Calculations on amorphous La42Si40Y10Ti8 oxide with a learned potential yield a mass density of 4.577 g/cm^3, a number of atoms per unit volume of 68.585 atoms/nm³ and a mean cationic coordination number of 5.772. Calculations on Y2C (P63/mmc) with r2SCAN (remark: elastically unstable) yield a ρ of 4.50 g/cm^3. Calculations on Ca5FePb3 (P63/mcm) with r2SCAN yield a ρ of 5.53 g/cm^3. Calculations on the gallium zirconium molybdenum nitride GaZr₂MoN₅ (P1) with r2SCAN yield a ρ of 6.14 g/cm^3, a signed distance to the hull of all other phases (positive above) of 65 meV/atom and an E_coh of 6.03 eV atom⁻¹. Calculations on Hf4ZnPb2 (Cmmm) with r²SCAN+rVV10 yield a ρ of 12.36 g/cm^3, an E_coh of 5.05 eV atom⁻¹ and a D(EF) of 0.734 per eV per atom. Calculations on Ga4SnSb2Te (I-42m) with r²SCAN+rVV10 yield a ρ of 5.51 g/cm^3, a signed distance to the hull of all other phases (positive above) of 21 meV/atom and an E_coh of 3.15 eV atom⁻¹. With r²SCAN+U, we obtain for the manganese zirconium oxide MnZrO₃ (R-3) a ρ of 5.23 g/cm^3 and a signed distance to the hull of all other phases (positive above) of 40 meV/atom. With r²SCAN+rVV10, we obtain for the palladium hafnium tantalum selenide Pd₂HfTaSe₆ (C2/m) a ρ of 7.62 g/cm^3, a signed distance to the hull of all other phases (positive above) of 77 meV/atom, an E_coh of 4.86 eV atom⁻¹ and a D(EF) of 0.39 per eV per atom. Calculations on Co6Zn3Sn2Pb (Immm) with r2SCAN yield a ρ of 10.19 g/cm^3, a mean nearest-neighbour (NN) spacing of 2.566 angstrom, a cell parameter a of 4.237 angstrom, a lattice constant b of 6.009 angstrom, a c-axis length of 12.73 angstrom and a mean Sn–neighbor distance (8 nearest neighbors) of 2.583 angstrom. With r²SCAN+rVV10, we obtain for glassy Se₀.₆₃Sb₀.₂₃Ge₀.₁₄ (remark: a learned potential made the glass) a mass density of 4.74 g/cm^3. With r²SCAN+rVV10, we obtain for K2BaTe2 (P-3m1) a ρ of 3.64 g/cm^3, a signed distance to the hull of all other phases (positive above) of 47 meV/atom and an E_coh of 3.34 eV atom⁻¹. With r2SCAN, we obtain for the indium rhodium titanium oxide InRhTiO₅ (P-1) a ρ of 6.11 g/cm^3 and an E_coh of 5.39 eV atom⁻¹. Calculations on cubic spinel LiO₄Rh₂ with r2SCAN yield a ρ of 6.03 g/cm^3, an E_coh of 4.63 eV atom⁻¹ and a D(EF) of 0.554 per eV per atom. Calculations on the strontium selenide SrSe₃ (P-42₁m) with r²SCAN+rVV10 yield a ρ of 5.26 g/cm^3, a signed distance to the hull of all other phases (positive above) of 32 meV/atom and an E_coh of 3.67 eV atom⁻¹. Calculations on BBi₁₈CIn₄Zr₃₀ (P31m) (treated as non-magnetic) with r2SCAN yield a ρ of 9.51 g/cm^3, an E_coh of 4.85 eV atom⁻¹ and a D(EF) of 0.44 per eV per atom. With r²SCAN+U, we obtain for the magnesium manganese vanadium oxide Mg₁₇Mn₃V₅O₂₅ (Cm) a ρ of 4.24 g/cm^3 and a signed distance to the hull of all other phases (positive above) of 28 meV/atom.